Compound; Symmetry; Theory; Critical temperature Tc (Coulomb pseudopotential μ* = 0.10) [K]; Critical temperature Tc (Coulomb pseudopotential μ* = 0.16) [K]
Y₃NiPt₂Zn₃; P6̄2m; PBEsol with spin–orbit coupling; 2.3; 0.86
LuAu₄; I4/m; PBEsol with spin–orbit coupling; 0.00; 0.00
B2 TiRu; Pm3̄m; DFT (r2SCAN); 0.00; 0.00
Nb6AlTe; Pm-3; DFT (r2SCAN); 27; 21
YZn₅; P6/mmm; DFT (r2SCAN); 0.52; 0.00
Pt₃Te₂; R32; PBEsol with spin–orbit coupling; 0.00; 0.00